Simulation summary

Q: What does GGA-PBEsol give for HfZr (P-6m2) (+1% biaxial strain in the (0001) plane)?
A: The calculated band gap is 0.00 eV.